At the r²SCAN level, Ag2GeO3 in P212121 shows a unit cell volume of 343.7 Å³, a number of formula units Z of 4 and a volume per atom of 14.32 Å³.
At the r²SCAN level, La2W3O12 in C2/c shows a volume of the conventional unit cell of 1035 Å³ and a number of atoms in the cell of 68.
According to GGA-PBE, ScLuO3 in P-3m1 has a cell volume V (10 atoms) of 119.8 Å³.
At the HSE06+D3(BJ) level, TiSn2Se4Te2 in C2/m, monoclinic shows a cell volume V of 448.3 Å³, a number of atoms in the cell of 18 and a volume per atom of 24.90 Å³.